formula & space group & method & formation energy [eV per atom] & experimental value \\
\hline
InCl₃ & C2/m & rVV10 & -1.29 & formation enthalpy -128.4 kcal/mol (298 K) \\